Computed values

Crystal	Symmetry	Case	Method	Remark	Result	experiment
MnTa2S5	Cmcm	-	r2SCAN+rVV10	has imaginary modes	frequency of the most unstable phonon mode -14 1/cm	-
Y$_{10}$Sn$_3$Sb$_3$	P-62m	-	r²SCAN	-	V$_{zz}$ at the Sn nucleus 9.87 ×10²¹ V/m²; EFG asymmetry parameter η at the Sn site 0.09; V$_{zz}$ at the Sb nucleus 8.32 ×10²¹ V/m²; EFG asymmetry parameter η at the Sb site 0.07; magnitude of the Sb quadrupole coupling constant 109 MHz; Sb NQR frequency ν$_{NQR}$ (highest line) 32.8 MHz	-
barium chloride (BaCl$_2$)	P-62m	-	r2SCAN+rVV10	-	c$_V$(298 K) 0.347 J/g·K	-
Ba$_2$(CN$_2$)Cl$_2$	C2/m	at 300 kelvin	r2SCAN+rVV10	-	cubic-to-harmonic force ratio in percent at classical thermal displacements 17	-
K2SnSe3	P-1	at 300 K	r2SCAN+rVV10	-	median mean free path of heat-carrying phonons 10 nm; median speed of heat-carrying phonons 1.4 km/s; median relaxation time τ of the heat carriers 6.0 ps	-
FrAgS	Cmcm	-	r²SCAN	-	non-SOC r2SCAN band gap 2.17 eV	-
LuScIn4S8	C2/m	-2% biaxial strain in the (010) plane	GGA-PBEsol	without LO-TO splitting	highest phonon wavenumber at q = 0 (without LO–TO splitting) 301 1/cm	-
SmAlO3	Pnma	-	r2SCAN+rVV10	-	crystallographic density D$_x$ 7.22 g/cm³; energy relative to competing phases -60 meV/atom	density = 7.161 g/cm³ (perovskite, from unit-cell volume)
MoPtAu	Cmmm	-	PET-OMat-S (machine-learned potential)	-	E$_f$ 0.0 eV atom⁻¹	-
BeZn$_2$SeTe$_2$	P6$_3$mc	-	GGA-PBEsol	-	V/N 24 Å³ per atom	-
Sr$_2$In$_2$O$_5$	C2/m	v$_\text{Sr}$ defect	r2SCAN with HSE06 band edges	further charges may be stable	zero-phonon line for electron capture in charge state -1 1.78 eV; relaxation energy for electron capture in charge state -1 0.94 eV; average phonon energy for electron capture in charge state -1 45 meV; lower limit on the Huang–Rhys factor for electron capture by a center of charge -1 21.0; classical energy barrier to non-radiative electron capture by the defect in charge state -1 0.18 eV; PL peak position for radiative electron capture by the -1 charge state 0.83 eV	-
Co$_2$NiSi$_3$P$_6$	C2	(010) in-plane biaxial strain of +2.4%	LDA	-	density of states N(E) averaged over approximately E$_F$ ± 0.4 eV 0.475 states/eV per atom; E$_{strained}$ − E$_{unstrained}$ 8.100 meV/atom; direction-averaged in-plane stress σ$_{ip}$ (positive for tension) 3.459 GPa	-